## delafossite AgInO2 (space group R-3m), Ru substituting for Ag, 1 in 7
WC results
total spin moment ms of the cell: 3.074 μB
largest atomic spin magnetic moment: 2.352 μB

## tetragonal SrRuIrSi2 (space group I-4m2)
r²SCAN results
main component Vzz of the EFG tensor at Si: 2.96 ×10²¹ V/m²
quadrupole asymmetry parameter for silicon: 0.21

## monoclinic GaNbO3 (space group C2/m)
HSE results
theoretical energy band gap: 2.57 eV

## Na2MnCrF7 (space group P3121)
r²SCAN+U results
E above hull: 19 meV/atom
D_calc: 3.32 g/cm^3